Calculated properties

Calculations on the Pt(111)/1L-WSi₂N₄ contact with r2SCAN+rVV10 with HSE06 band edges (remark: this method failed a lab check: a barrier's change between two contacts, against spectra) yield an n-type Schottky barrier height of 2.014 eV and a p-type Schottky barrier height of 0.681 eV. Calculations on ZrFe₄Si₂ in Pnnm with r²SCAN yield a slope of ln(magnetic moment) vs. ln(volume) of 1.07 and a bulk modulus of 149 GPa. Calculations on a (100) slab of ScRhPtIn in I4̄m2 (thickness t = 12.8 Å) with optB88-vdW (remark: doubtful: it includes the strain energy of another functional's geometry) yield an E_surf of 1.6 J/m2. With GGA-PBEsol, we obtain for K₃PSe₃S in Cm (remark: doubtful) a harmonic mean of the directional hole effective masses of 1.987 m0. With r²SCAN, we obtain for Sr₄Au₂O in I4/mmm a resistivity–mean free path product along the worst axis of 58.8 ×10⁻¹⁶ Ω m². As measured, Cu(NO3)2·6H2O (P-1) has a density of 2.074 g/cm³. With r2SCAN+U+rVV10, we obtain for Cu(NO₃)₂·6H₂O in P1̄ a ΔE_hull of 0.0 meV per atom and a theoretical density of 2.22 g/cm3. Calculations on NiRu₄ in I4/mmm with GGA-PBEsol yield an average volume per atom of 13 Å³ per atom. With r2SCAN+rVV10, we obtain for Nb₂MoReSe₈ in P3m1 (under biaxial strain of -3% in the (0001) plane, other dimensions fixed) a computed band gap of 0.0 eV. With r2SCAN+U+rVV10, we obtain for NiFeCl5 in C2/c an effective mass of holes at 2° to the c-axis of 0.94 m0, a m*_h,b of 3.6 m0 and an effective mass of holes at 2° to the bc-plane normal of 14 m0. Calculations on Y₂NaAgS₄ in Pm with DFT-LDA yield an average volume per atom of 22 Å³ per atom. Calculations on CSi₂ in P2/m with HSE yield a DOS near E_F (about ±0.4 eV) of 0.119 states/eV per atom. With r²SCAN, we obtain for Pd₆GeSb₂ in P6̄2m a C_abs/V of a small sphere in water (400–700 nm) of 17 μm²/μm³ and a C_abs/V of a small sphere in water (700–1350 nm) of 5.2 μm²/μm³. Calculations on Bi₃Ga₅O₁₂ in Ia3̄d with r²SCAN yield an electron occupation of the 6s subshell per bismuth atom of 1.8, a band center ε_6s − E_VBM of occupied Bi states of -8.12 eV, an electron occupation of the 6p subshell per bismuth atom of 1.2, a band center ε_6p − E_VBM of occupied Bi states of -3.89 eV, an electron occupation of the 4s subshell per gallium atom of 0.5 and a band center ε_4s − E_VBM of occupied Ga states of -6.14 eV. With r²SCAN, we obtain for delafossite PrCuO₂ an average LO phonon energy of 46 meV. With r²SCAN, we obtain for YNi5B2 in Immm an elastic stiffness C44 of 62.6 GPa, an elastic stiffness C55 of 158 GPa and an elastic stiffness C66 of 113 GPa. With r2SCAN0, we obtain for dilithium hexafluorozirconate in P3̄1m a computed band gap of 10.4 eV.